{"formula": "B2 BaSe", "xc": "r2SCAN+rVV10", "isochoric heat capacity (50 K) [J/(mol K)]": 29.2, "isochoric heat capacity (100 K) [J/(mol K)]": 42.8, "isochoric heat capacity (200 K) [J/(mol K)]": 48.0, "isochoric heat capacity (298 K) [J/(mol K)]": 49.0, "isochoric heat capacity (600 K) [J/(mol K)]": 49.6, "isochoric heat capacity (1000 K) [J/(mol K)]": 49.8}
{"formula": "HfZr2Co6Sn3", "sg": "Immm", "xc": "PBEsol+DMFT", "electronic heat capacity coefficient γ [mJ/(mol K²)]": 84.25}